Simulation summary

[r²SCAN] diamond cubic Si (Fd-3m), C on Si's site next to C on Si's site: (0/-1) acceptor level above the valence band = 0.33 eV, (-1/-2) double acceptor level above the valence band = 0.73 eV
[HSE06] Ca2MgO3 (P-3m1), Co on Mg's site: (+2/+1) double donor level above the valence band = 0.04 eV, (+2/+1) double donor level below the conduction band = 5.69 eV, (+1/0) donor level above the valence band = 1.21 eV, (+1/0) donor level below the conduction band = 4.52 eV, (0/-1) acceptor level above the valence band = 4.25 eV, (0/-1) acceptor level below the conduction band = 1.48 eV
[HSE06] CuAlTeS (Cc), Al vacancy (remark: further charges may be stable): (-1/-2) double acceptor level above the valence band = 0.75 eV, (-1/-2) double acceptor level below the conduction band = 1.73 eV, (-2/-3) triple acceptor level above the valence band = 1.52 eV, (-2/-3) triple acceptor level below the conduction band = 0.96 eV
[HSE06] walstromite (BaCa2Si3O9), P substituting for Si (P_Si), Wyckoff 2i, at 0.23 0.74 0.48 in direct coordinates: (+1/-1) transition level above the valence band = 4.79 eV, (+1/-1) transition level below the conduction band = 1.72 eV
[HSE06] monoclinic Ga2O3, In substituting for Ga adjacent to Li substituting for Ga (In_Ga–Li_Ga) (remark: the host may rearrange around In_Ga–Li_Ga(+2); the host may rearrange around In_Ga–Li_Ga(+1)): (+2/+1) double donor level above the valence band = 0.60 eV, (+2/+1) double donor level below the conduction band = 3.58 eV
[HSE06] Ag2CdSiTe2Se2 (C2, No. 5), P substituting for Si (P_Si) (remark: further charges may be stable): (+1/-1) transition level above the valence band = 0.99 eV, (+1/-1) transition level below the conduction band = 0.34 eV
[r²SCAN with HSE06 band edges] Hf3ZrO8 (P-1), F on O's site, site 2i at 0.43 0.35 0.83 (remark: further charges may be stable): (+1/0) donor level above the valence band = 4.85 eV, (+1/0) donor level below the conduction band = 0.67 eV
[r²SCAN+rVV10 with HSE06 band edges] InSiSe3 (P-31m, No. 162), P substituting for Se (P_Se): (0/-1) acceptor level above the valence band = 0.64 eV, (0/-1) acceptor level below the conduction band = 1.00 eV